DFT results

Calculations on Ba2AgAu6Si in R-3m with r2SCAN yield a single-crystal elastic constant C11 of 106 GPa, a single-crystal elastic constant C12 of 57.5 GPa, a single-crystal elastic constant C13 of 57.9 GPa, a single-crystal elastic constant C33 of 86.6 GPa, a single-crystal elastic constant C44 of 17.9 GPa and a single-crystal elastic constant C14 of -9.5 GPa.

With r2SCAN, we obtain for La2InGe in Amm2 a single-crystal elastic constant C44 of 28.7 GPa, a single-crystal elastic constant C55 of 26.8 GPa and a single-crystal elastic constant C66 of 59.9 GPa.

With r2SCAN, we obtain for MgY3C in Pm-3m, #221 a single-crystal elastic constant C11 of 141 GPa, a single-crystal elastic constant C12 of 35.0 GPa and a single-crystal elastic constant C44 of 49.1 GPa.

With r2SCAN+rVV10, we obtain for C4H6O7Sr in P21 a single-crystal elastic constant C11 of 67.5 GPa, a single-crystal elastic constant C12 of 14.7 GPa, a single-crystal elastic constant C13 of 19.5 GPa, a single-crystal elastic constant C22 of 63.7 GPa, a single-crystal elastic constant C23 of 1.2 GPa and a single-crystal elastic constant C33 of 57.2 GPa.